Computed values

Crystal  Space group  Method  Result
LaVS3  Pnma  DFT (r2SCAN)  electric field gradient V_zz at La -2.48 ×10²¹ V/m²; η_Q(La) 0.90; La NQCC (absolute value) 12.3 MHz; highest La NQR frequency 2.41 MHz; electric field gradient V_zz at V 1.29 ×10²¹ V/m²; η_Q(V) 0.90
Y₂RuPt₃Si₄ (yttrium ruthenium platinum silicide)  P4̄m2  DFT (r2SCAN)  electric field gradient V_zz at Y 2.75 ×10²¹ V/m²; η_Q(Y) 0.40; η_Q(Ru) 0.00